Calculated properties

According to r2SCAN with spin–orbit coupling, In₄Ba₅Te₄S₇ in Imm2 has an undoped electrical conductivity over relaxation time along the a axis at 900 K of 0.00032 ×10¹⁸ per Ω m s. At the r2SCAN with spin–orbit coupling level, AuYbSb in P6₃mc (remark: The undoped crystal's own electrons and holes change the coefficient by 10 μV/K or more up to 10²¹ per cm³ at 300 K, up to 10²¹ at 600 K and up to 10²¹ at 900 K, and the second set's often at heavier doping and lower temperature too. Those values, of which some even have their sign reversed, hang on the overlap, and on giving electrons and holes the same relaxation time. r2SCAN can close a real gap) shows an undoped electrical conductivity over relaxation time at 300 K of 34 ×10¹⁸ per Ω m s, an undoped electrical conductivity over relaxation time at 600 K of 55 ×10¹⁸ per Ω m s and an undoped electrical conductivity over relaxation time at 900 K of 86 ×10¹⁸ per Ω m s. According to r2SCAN with spin–orbit coupling, GaCdNd in P6̄2m (remark: The undoped crystal's own electrons and holes change the coefficient by 10 μV/K or more up to 10²⁰ per cm³ at 300 K, up to 10²¹ at 600 K and up to 10²¹ at 900 K, and the second set's often at heavier doping and lower temperature too. Those values, of which some even have their sign reversed, hang on the overlap, and on giving electrons and holes the same relaxation time. r2SCAN can close a real gap. In the DFT code and without spin-orbit coupling, HSE06 gives these bands no gap) has an undoped electrical conductivity over relaxation time at 300 K of 40 ×10¹⁸ per Ω m s, an undoped electrical conductivity over relaxation time at 600 K of 41 ×10¹⁸ per Ω m s and an undoped electrical conductivity over relaxation time at 900 K of 45 ×10¹⁸ per Ω m s. At the r2SCAN with spin–orbit coupling level, Zr2NiRuBi2 in I-42d (remark: The undoped crystal's own electrons and holes change the coefficient by 10 μV/K or more up to 10¹⁸ per cm³ at 600 K and up to 10¹⁹ at 900 K, and the second set's often at heavier doping and lower temperature too. Those values, of which some even have their sign reversed, hang on the gap, and on giving electrons and holes the same relaxation time. HSE06 gives these bands a gap of 0.67 eV) shows an undoped electrical conductivity over relaxation time at 300 K of 6e-05 ×10¹⁸ per Ω m s, an undoped electrical conductivity over relaxation time at 600 K of 0.031 ×10¹⁸ per Ω m s and an undoped electrical conductivity over relaxation time at 900 K of 0.36 ×10¹⁸ per Ω m s.